* Na2 O3 Si1 (space group Cmc2_1): a photodiode's simulation (drift-diffusion, with HSE06's gap and AMSET on r2SCAN's bands) quantum efficiency at 248 nm 0.00 %